formula, space group, method, remark, result
MgInGaF6, P312, r²SCAN, -, stiffness coefficient c11 85.1 GPa; stiffness coefficient c12 42.9 GPa; stiffness coefficient c13 25.7 GPa; stiffness coefficient c33 45.7 GPa; stiffness coefficient c44 10.3 GPa; stiffness coefficient c15 3.7 GPa
Nb3MoP6O24, "R3, #146", r²SCAN+U, -, stiffness coefficient c15 -1.6 GPa
MnGeOSe, "P4/nmm, #129", r²SCAN+rVV10, elastically unstable, stiffness coefficient c11 67.6 GPa; stiffness coefficient c12 29.4 GPa; stiffness coefficient c13 36.2 GPa; stiffness coefficient c33 75.0 GPa; stiffness coefficient c44 -12.1 GPa; stiffness coefficient c66 27.2 GPa
Mn2Se3, C2/m, r²SCAN, -, stiffness coefficient c46 3.3 GPa